Task: estimate the PBE+U result for NaPdMnF6 (P42nm).
Answer: unit cell volume (Z = 2) 248.2 Å³

Q: What does r2SCAN+rVV10 give for cotunnite-type BaBrCl?
A: The volume of the unit cell (Z = 4) is 369.8 Å³.

Q: What does PET-OMat-S (machine-learned potential) give for RuPt3Ni4Si8 (No. 6)?
A: The unit cell volume (16 atoms) is 218.5 Å³.

Q: What does r2SCAN give for HfNbCr2Mo4 (No. 123)?
A: The cell volume V (8 atoms) is 122.5 Å³.

Q: What does PBEsol give for Be2Zn2Te3S (No. 8)?
A: The unit cell volume is 365.4 Å³, the number of formula units Z is 2 and the volume per atom is 22.84 Å³.

Q: What does r2SCAN give for HfAlSi (No. 189)?
A: The unit-cell volume is 147.4 Å³ and the number of atoms in the cell is 9.

Q: What does PET-MAD-S 1.6 (machine-learned potential) give for CaOCl (No. 12)?
A: The unit-cell volume (Z = 4) is 242.3 Å³.

Task: estimate the PET-OMat-S (machine-learned potential) result for CuNiSe2 (No. 156).
Answer: cell volume V (12 atoms) 226.0 Å³ and volume per atom 18.83 Å³

Q: What does r2SCAN+U give for Na3Cu2AuO6 (No. 12)?
A: The volume of the conventional unit cell (Z = 2) is 291.4 Å³.

Task: estimate the r2SCAN+rVV10 result for BaPrAlSe4 (No. 11).
Answer: unit cell volume 399.4 Å³ and number of atoms in the cell 14

Task: estimate the HSE06 result for CsCuF3 (No. 140).
Answer: cell volume 343.0 Å³, number of formula units Z 4 and volume per atom 17.15 Å³

Task: estimate the PET-OMat-S (machine-learned potential) result for W8Re (No. 139).
Answer: unit-cell volume (18 atoms) 288.9 Å³

Task: estimate the PBE result for Li2Cu2HfS4 (No. 121).
Answer: unit cell volume 369.9 Å³ and number of formula units Z 2

Q: What does PET-OMat-S (machine-learned potential) give for CaRuP (No. 129)?
A: The conventional cell volume (Z = 2) is 116.1 Å³.

Task: estimate the PBEsol result for CoBi (No. 194).
Answer: volume of the conventional unit cell (4 atoms) 72.16 Å³

Task: estimate the r2SCAN result for In2GaAl5N8 (Cm).
Answer: cell volume 374.5 Å³, number of formula units Z 2 and volume per atom 11.70 Å³

Q: What does r2SCAN+U give for VCl3 (P-1)?
A: The volume of the unit cell is 197.9 Å³, the number of formula units Z is 2 and the volume per atom is 24.74 Å³.

Q: What does GFN1-xTB (tight binding) give for Ga8AsN7 (No. 156)?
A: The conventional cell volume is 224.8 Å³ and the number of formula units Z is 1.

Q: What does PBEsol give for PtNiGeSi (Pmn21)?
A: The volume of the conventional unit cell (Z = 2) is 112.7 Å³.

Task: estimate the LDA result for NbSSe (No. 160).
Answer: cell volume (hexagonal axes, Z = 3) 175.1 Å³

Task: estimate the r2SCAN+rVV10 result for Mg4Te3Se (I-42m).
Answer: cell volume (16 atoms) 502.2 Å³ and volume per atom 31.39 Å³

Q: What does r2SCAN+rVV10 give for CeSnAsN (No. 166)?
A: The unit cell volume (hexagonal axes) is 526.1 Å³ and the number of formula units Z is 6.

Task: estimate the PBE result for CuSiSb2 (No. 123).
Answer: cell volume 83.48 Å³ and number of atoms in the cell 4

Task: estimate the PBEsol result for CaY2Zn2Au (No. 107).
Answer: volume of the unit cell 539.6 Å³ and number of formula units Z 4